DFT results

formula & symmetry & system & method & result & expt. \\
\hline
hexagonal SiO2 & P6322 & - & HSE & calculated band gap Eg 7.30 eV & SiO2 (quartz, P3121): band gap 9.0 eV (approximate) \\
La2Ir2O7 & Fd-3m & neutral O vacancy, site 48f at 0.42 0.12 0.12, O-rich & r²SCAN & defect formation enthalpy ΔHf 4.07 eV & - \\